DFT results

When Ge3Ni4PtY2 [P-4m2] is calculated with r2SCAN, the reflectivity for light of wavelength 450 nm is 48 %, the reflectivity for light of wavelength 550 nm is 53 %, the reflectivity for light of wavelength 633 nm is 58 % and the reflectivity for light of wavelength 650 nm is 57 %.
We ran r2SCAN on FeTi2V [P4/mmm] and found that its reflectivity for light of wavelength 450 nm is 53 %, its reflectivity for light of wavelength 550 nm is 54 %, its reflectivity for light of wavelength 633 nm is 56 % and its reflectivity for light of wavelength 650 nm is 57 %.
We ran r2SCAN on Ta2GaAl [Cmcm] and found that its reflectivity for light of wavelength 450 nm is 50 %, its reflectivity for light of wavelength 550 nm is 52 %, its reflectivity for light of wavelength 633 nm is 54 % and its reflectivity for light of wavelength 650 nm is 54 %.
We ran r2SCAN on Ba3Nb2O7 [I4/mmm] and found that its reflectivity for light of wavelength 450 nm is 7 %, its reflectivity for light of wavelength 550 nm is 1 %, its reflectivity for light of wavelength 633 nm is 19 % and its reflectivity for light of wavelength 650 nm is 49 %.
We ran r2SCAN on CaIn2LaMg2 [P-3m1] and found that its reflectivity for light of wavelength 450 nm is 50 %, its reflectivity for light of wavelength 550 nm is 55 %, its reflectivity for light of wavelength 633 nm is 49 % and its reflectivity for light of wavelength 650 nm is 49 %.
We ran r2SCAN on MgSrZn [P2_1/c] and found that its reflectivity for light of wavelength 450 nm is 63 %, its reflectivity for light of wavelength 550 nm is 70 %, its reflectivity for light of wavelength 633 nm is 74 % and its reflectivity for light of wavelength 650 nm is 74 %.
When Mg6Pt2Au [Immm] is calculated with r2SCAN, the reflectivity for light of wavelength 450 nm is 76 %, the reflectivity for light of wavelength 550 nm is 72 %, the reflectivity for light of wavelength 633 nm is 74 % and the reflectivity for light of wavelength 650 nm is 74 %.
We ran r2SCAN on As2LaTi [R-3m] and found that its reflectivity for light of wavelength 450 nm is 44 %, its reflectivity for light of wavelength 550 nm is 43 %, its reflectivity for light of wavelength 633 nm is 43 % and its reflectivity for light of wavelength 650 nm is 42 %.
We ran r2SCAN on LaRh4As3 [P4/mmm] and found that its reflectivity for light of wavelength 450 nm is 49 %, its reflectivity for light of wavelength 550 nm is 51 %, its reflectivity for light of wavelength 633 nm is 57 % and its reflectivity for light of wavelength 650 nm is 59 %.
When Au2Bi2PdSb2 [C2/m] is calculated with r2SCAN+rVV10, the reflectivity for light of wavelength 450 nm is 63 %, the reflectivity for light of wavelength 550 nm is 65 %, the reflectivity for light of wavelength 633 nm is 64 % and the reflectivity for light of wavelength 650 nm is 65 %.
When TaFe5 [F-43m] is calculated with r2SCAN, the reflectivity for light of wavelength 450 nm is 50 %, the reflectivity for light of wavelength 550 nm is 62 %, the reflectivity for light of wavelength 633 nm is 61 % and the reflectivity for light of wavelength 650 nm is 61 %.
When CaP2Pd4 [Cmmm] is calculated with r2SCAN, the reflectivity for light of wavelength 450 nm is 47 %, the reflectivity for light of wavelength 550 nm is 54 %, the reflectivity for light of wavelength 633 nm is 56 % and the reflectivity for light of wavelength 650 nm is 57 %.
We ran r2SCAN on Ca3LaIr8 [P3m1] and found that its reflectivity for light of wavelength 450 nm is 58 %, its reflectivity for light of wavelength 550 nm is 61 %, its reflectivity for light of wavelength 633 nm is 62 % and its reflectivity for light of wavelength 650 nm is 63 %.
We ran r2SCAN+rVV10 on Bi4PY5 [I4/m] and found that its reflectivity for light of wavelength 450 nm is 39 %, its reflectivity for light of wavelength 550 nm is 40 %, its reflectivity for light of wavelength 633 nm is 39 % and its reflectivity for light of wavelength 650 nm is 39 %.
When GeSiTa [P3_212] is calculated with r2SCAN, the reflectivity for light of wavelength 450 nm is 54 %, the reflectivity for light of wavelength 550 nm is 56 %, the reflectivity for light of wavelength 633 nm is 50 % and the reflectivity for light of wavelength 650 nm is 49 %.
When Cu2La2Zn [Cmmm] is calculated with r2SCAN, the reflectivity for light of wavelength 450 nm is 53 %, the reflectivity for light of wavelength 550 nm is 62 %, the reflectivity for light of wavelength 633 nm is 66 % and the reflectivity for light of wavelength 650 nm is 67 %.